Computed values

## Ta2NbS6 (C2/m)
rev-vdW-DF2 results
volume of the unit cell: 356.0 Å³
number of atoms in the cell: 18